Computed values

Calculations on In$_2$PAs (Pmn2$_1$) with r²SCAN yield a cell volume V of 433.4 Å³ and a number of formula units Z of 4.

Calculations on Rb3TaO4 (Pnma) with r²SCAN yield a cell volume V (Z = 4) of 696.6 Å³.

With r²SCAN, we obtain for Al$_5$P$_2$As$_3$ (R3m) a cell volume V (hexagonal axes) of 656.5 Å³ and a number of atoms in the cell of 30.

Calculations on Zn3MgS4 (Cmmm) with HSE yield a cell volume V (16 atoms) of 266.2 Å³ and a volume per atom of 16.64 Å³.

Calculations on siliceous ferrierite (SiO$_2$) (Immm) with r²SCAN yield a cell volume V (108 atoms) of 2029 Å³.

With HSE, we obtain for In$_2$SbBi (I$\bar{4}$2d) a cell volume V (Z = 4) of 587.3 Å³.

With r²SCAN, we obtain for iridium ruthenium sulfide (Ir$_3$RuS$_8$) (R$\bar{3}$) a cell volume V (hexagonal axes) of 555.3 Å³ and a number of atoms in the cell of 36.

Calculations on Ag$_2$H$_2$F$_5$ (C2/m) with r²SCAN yield a cell volume V (Z = 2) of 239.2 Å³.

Calculations on wurtzite BeO (P63mc) with rVV10 yield a cell volume V of 28.18 Å³ and a number of formula units Z of 2.

With r2SCAN+rVV10, we obtain for strontium zinc nitride (Sr$_2$ZnN$_2$) (I4/mmm) a cell volume V (Z = 2) of 187.3 Å³ and a volume per atom of 18.73 Å³.

Calculations on AuScO2 (P4/mmm) with LDA yield a cell volume V of 52.68 Å³ and a number of formula units Z of 1.

With CHGNet 0.3.0 (machine-learned potential), we obtain for LiGePO$_5$ (Pnma) a cell volume V of 328.2 Å³ and a number of formula units Z of 4.